Calculated properties

Crystal, Symmetry, Method, Result
tetragonal TcLi4H5, I4/m, r²SCAN, cell volume V 161.2 Å³; number of atoms in the cell 20
monoclinic IrTi2Si2, C2/m, PET-OMAD-S (machine-learned potential), unit cell volume (Z = 4) 294.6 Å³